First-principles data

1. Hf2AlC MAX phase (P63/mmc): r2SCAN volume of the conventional unit cell (Z = 2) 132.4 Å³, volume per atom 16.55 Å³
2. NiAgCu2 intermetallic (P4/mmm): PBEsol volume of the conventional unit cell (4 atoms) 49.57 Å³, volume per atom 12.39 Å³
3. Cl2F4IrK (C2/c): r2SCAN volume of the conventional unit cell (32 atoms) 627.8 Å³
4. AuLaO2S (P21): HSE06 volume of the conventional unit cell (10 atoms) 204.5 Å³
5. ordered Cs1.5K0.5AgBi (Pm): PBE+D3(BJ) volume of the conventional unit cell 318.7 Å³, number of atoms in the cell 8
6. V2Cr2Al (C2/m): r2SCAN volume of the conventional unit cell 137.8 Å³, number of formula units Z 2, volume per atom 13.78 Å³
7. AsC4Ti5 (P63/mmc): r2SCAN volume of the conventional unit cell 227.0 Å³, number of formula units Z 2
8. In4AlGaP6 (indium aluminum gallium phosphide) (P1): PBEsol volume of the conventional unit cell (24 atoms) 565.4 Å³, volume per atom 23.56 Å³
9. Zr2Nb intermetallic (P4/nmm): r2SCAN volume of the conventional unit cell 129.3 Å³, number of atoms in the cell 6, volume per atom 21.55 Å³
10. Zr3VSe8 (zirconium vanadium selenide) (R-3m): rVV10 volume of the conventional unit cell (hexagonal axes, Z = 3) 916.5 Å³, volume per atom 25.46 Å³
11. Ca3Bi4 intermetallic (I-43d): r²SCAN+rVV10 volume of the conventional unit cell 892.6 Å³, number of atoms in the cell 28
12. ScCu2InO4 (scandium copper indium oxide) (P-3m1): PBEsol volume of the conventional unit cell 106.3 Å³, number of formula units Z 1
13. KO6SbW (Ima2): r2SCAN volume of the conventional unit cell (Z = 4) 547.6 Å³
14. PbTaNbO6 (lead tantalum niobium oxide) (P1): SevenNet-l3i5 (machine-learned potential) volume of the conventional unit cell (Z = 1) 138.6 Å³, volume per atom 15.40 Å³
15. Ni3Bi intermetallic (Fmmm): vdW-DF3-opt2 volume of the conventional unit cell 219.8 Å³, number of atoms in the cell 16
16. Pb3Ge8C (Pm): revTPSS volume of the conventional unit cell 297.2 Å³, number of atoms in the cell 12, volume per atom 24.77 Å³
17. CdHfO3 (cadmium hafnium oxide) (R-3): PET-OMAD-S (machine-learned potential) volume of the conventional unit cell (hexagonal axes, Z = 6) 389.3 Å³
18. CdMgSSe (P3m1): SevenNet-l3i5 (machine-learned potential) volume of the conventional unit cell 106.5 Å³, number of formula units Z 1
19. CoCuAl2 intermetallic (Imm2): LDA volume of the conventional unit cell (8 atoms) 94.69 Å³
20. Y5FeTe4 (yttrium iron telluride) (I4/m): PBEsol volume of the conventional unit cell (Z = 2) 543.4 Å³, volume per atom 27.17 Å³
21. BGaK2O4 (F-43m): PET-MAD-S 1.6 (machine-learned potential) volume of the conventional unit cell (32 atoms) 428.4 Å³
22. LuZrSn intermetallic (Pnma): r2SCAN volume of the conventional unit cell 303.4 Å³, number of formula units Z 4, volume per atom 25.28 Å³
23. YbZn11 intermetallic (I41/amd): r2SCAN volume of the conventional unit cell 733.0 Å³, number of formula units Z 4
24. CaNi2Si5 (calcium nickel silicide) (P4mm): r2SCAN volume of the conventional unit cell 118.3 Å³, number of atoms in the cell 8